Computed values

According to r²SCAN, CaSc2S3 [P-3m1] has an electric field gradient V_zz at Ca of -0.62 ×10²¹ V/m², an asymmetry parameter of the electric field gradient at Ca of 0.00, a size of the Ca NMR quadrupolar coupling C_Q of 0.610 MHz, a maximum calcium nuclear quadrupole resonance (NQR) frequency of 0.131 MHz, an electric field gradient V_zz at Sc of 0.14 ×10²¹ V/m² and an asymmetry parameter of the electric field gradient at Sc of 0.00. According to r²SCAN, orthorhombic Zr₂RhGe [Pmc2₁] has an absorptive part of the interband relative permittivity at 0.5 eV of 68, an absorptive part of the interband relative permittivity at 0.75 eV of 43, an absorptive part of the interband relative permittivity at 1 eV of 31, an absorptive part of the interband relative permittivity at 1.25 eV of 37, an absorptive part of the interband relative permittivity at 1.5 eV of 34 and an absorptive part of the interband relative permittivity at 2 eV of 25. According to r²SCAN, tetragonal LaPd₂BiAs [P4/nmm] has a ⟨V_Bader⟩(La) of 23.4 Å^3, a ⟨V_Bader⟩(Pd) of 20.5 Å^3, a ⟨V_Bader⟩(Bi) of 26.9 Å^3 and a ⟨V_Bader⟩(As) of 20.2 Å^3. At the r²SCAN level, tetragonal MgGaN [P4/nmm] (600 K) (remark: metallic, and in good metals electrons carry most of the heat; the lattice part leaves out scattering by electrons, so may be too high) shows a κ_L along a of 4.8 W m-1 K-1, a b-axis lattice thermal conductivity of 4.8 W m-1 K-1 and a c-axis lattice thermal conductivity of 3.9 W m-1 K-1. According to PBEsol+DMFT at 600 K with a fixed double counting, cubic CrFeAl₂ [Fm-3m] (double counting: fixed, bands: pbesol, kelvin: 600) has a magnetic-ion character at the poorer band edge in DMFT, set to 0 if gapless or if a wide band determines the gap of 0.00 %. According to r²SCAN, hexagonal Hf₂Fe₃Ru [P6₃/mmc] has a Fermi-level DOS including spin-orbit effects of 0.54 per eV per atom and an E_coh with spin-orbit coupling of 5.64 eV atom⁻¹. At the r2SCAN+U level, rhombohedral NiTiF₆ [R-3] (600 K) shows a frequency below which phonons contribute 50% of κ_L of 75 1/cm and a frequency below which phonons contribute 90% of κ_L of 276 1/cm. At the r²SCAN level, monoclinic Ca₄Nb₂O₉ [P2₁/c] shows an incompressibility of 130 GPa.